First-principles data

Zr$_5$Co$_2$ in No. 15 was studied in r2SCAN, where its DOS at E$_F$ equals 0.78 per eV per atom.

MnRhPt$_2$ in No. 65 was studied in r2SCAN, where its V$_{zz}$(Mn) equals 2.94 ×10²¹ V/m², its asymmetry parameter η of the Mn EFG tensor equals 0.25, its magnitude of the Mn quadrupole coupling constant equals 23.5 MHz, its maximum manganese nuclear quadrupole resonance (NQR) frequency equals 6.96 MHz and its V$_{zz}$(Rh) equals 2.49 ×10²¹ V/m².

Mn$_2$PtAl in No. 63 was studied in r2SCAN, where its maximum local magnetic moment equals 3.72 Bohr magnetons, its μ_0M_s equals 0.00 T, its absolute spin polarisation at the Fermi level equals 0.00 % and its E(lowest non-FM order) − E(FM) equals -106 meV per magnetic atom.

Within WC, Lu$_2$SSe$_2$ in No. 71 is found to have a volume of 24.9 Å3/atom.

lithium orthoniobate in No. 217 was studied in r2SCAN, where its magnetic moment equals 0.00 Bohr magnetons per atom.

Within r²SCAN+rVV10, CsCaDyBr$_6$ in No. 163 is found to have a volume of 40.2 Å3/atom.

YSc$_2$As$_3$ in No. 164 was studied in r2SCAN, where its closest Sc–As contact distance equals 2.76 Å and its closest Y–As contact distance equals 2.87 Å.

Within r2SCAN, Ca$_5$Pd in No. 51 is found to have an interband imaginary permittivity ε″ at 3 eV of 2.7 and an interband imaginary permittivity ε″ at 5 eV of 2.7.

YCu$_{10}$Zn$_2$ in No. 69 was studied in r2SCAN, where its color coordinate L* equals 85, its CIELAB a* equals 6, its CIELAB b* (+ yellow, − blue) equals 5 and its chroma (C*$_{ab}$) equals 8.

Rb2AgPS4 in P-1 was studied in r²SCAN+rVV10, where its average Bader charge of Rb equals 0.83 e, its average Bader charge of Ag equals 0.39 e, its average Bader charge of P equals 1.53 e and its average Bader charge of S equals -0.90 e.

The (0001) face of AcAt$_3$ in No. 176 (t$_{film}$ = 4.9 Å) was studied in HSE06, where its surface energy per unit area equals 0.07 J m-2.

Within r²SCAN+rVV10 with HSE06 band edges, Ag$_2$SO$_4$ (011) [Fddd] on a ZnCr$_2$O$_4$ (110) [Fd$\bar{3}$m] substrate is found to have a valence band offset (film relative to the substrate) of -0.73 eV and a conduction band offset (film relative to the substrate) of -1.82 eV.

Within HSE06, a substitutional Si impurity at the Ga site paired with a missing Zn atom in IGZO in No. 10 (ordered alloy phase) (remark: the host may rearrange around Si_Ga–v_Zn(+2); a lower state of Si_Ga–v_Zn(+2) may be missing; the host may rearrange around v_Zn(+1); a lower state of v_Zn(+1) may be missing) is found to have an E$_b$ (Fermi level at the valence band maximum, isolated defects minus complex) of 0.14 eV.

Within r²SCAN+SOC, Pt5Si3 in Pbam is found to have a density of states within about 0.4 eV of the Fermi energy of 0.295 states/eV per atom.

Within r²SCAN+D4, RbHCl$_2$ in No. 140 (remark: doubtful) is found to have a directionally averaged hole effective mass (harmonic mean) of 1.520 m_0.

Within r²SCAN+rVV10, YBiO$_2$I$_2$ in No. 99 is found to have an electron DOS mass m$_{de}$ of 0.29 m_0, an electron effective density of states (Nc) at room temperature of 4e+18 cm^-3, an E$_{CB2}$ − E$_{CB1}$ of 1.73 eV, an effective hole mass of 0.72 m_0, a m$_{dh}$* of 3.4 m_0 and a N$_V$ (300 K) of 1.5e+20 cm^-3.

Mg3CdHg2S6 in C2/m was studied in PBEsol, where its ω$_{max}$(Γ) of the simulation cell equals 401.9 cm⁻¹ and its ΔE$_{mix}$ vs. R$\bar{3}$m MgHgS$_2$ and R$\bar{3}$m MgCdS$_2$ equals -1.449 meV per atom.

Within r²SCAN+U, Mg$_3$Ni$_3$MnO$_8$ in No. 166 is found to have an electron DOS mass m$_{de}$ of 4.7 m_0, an electron effective density of states (Nc) at room temperature of 2.6e+20 cm^-3, an energy offset of the next same-spin conduction band of 0.22 eV, an effective hole mass of 3.0 m_0, a m$_{dh}$* of 6.4 m_0 and a N$_V$ (300 K) of 4e+20 cm^-3.

Within HSE06 + SOC, the interface of InSb$_{0.3125}$As$_{0.6875}$ with InAs$_{0.125}$P$_{0.5625}$Sb$_{0.3125}$ on GaSb(001) (remark: a layer has next to no gap) is found to have a conduction band offset (second layer relative to the first layer) of 0.220 eV and a valence band offset (first layer relative to the second layer) of 0.219 eV.

Within r²SCAN with HSE06 band edges, a substitutional F impurity at the O site in MgMoO$_4$·H$_2$O in No. 2 (crystallographic site 2i, (x, y, z) = (0.14, 0.63, 0.83)) is found to have an emission FWHM at room temperature for hole capture in charge state 0 of 0.83 eV.

Within vdW-DF2, Nb6Ni7 in R-3m is found to have a density of states within about 0.4 eV of the Fermi energy of 1.144 states/eV per atom.

Sn$_3$Cu$_2$AgS$_8$ in No. 166 (at the lattice parameters of Ti$_3$Cu$_2$AgS$_8$) was studied in r2SCAN, where its density of states within about 0.4 eV of the Fermi energy equals 0.279 states/eV per atom.

The (120) face of Cd$_4$OS$_3$ in No. 31 was studied in r2SCAN, where its surface energy per unit area equals 0.47 J m-2.

L21 Ru$_2$VSi was studied in revTPSS, where its formation energy from the elements equals -0.64 eV atom⁻¹.